PBE0 run on beta-Ga2O3 (C2/m), Zr on Ga's site next to interstitial H finished: E(2+/0) - E_VBM = 4.19 eV